* strontium gallium oxide Sr3GaO in Pm-3m: HSE cell volume (5 atoms) 135.8 Å³
* AgIn2Se3I in Cm: r2SCAN+rVV10 cell volume (Z = 2) 426.3 Å³
* BaN2 in I4/mmm: r2SCAN+D3(BJ) cell volume 109.1 Å³, number of formula units Z 2
* ScInSi2Te6 in R3: r2SCAN+rVV10 cell volume (hexagonal axes) 932.4 Å³, number of atoms in the cell 30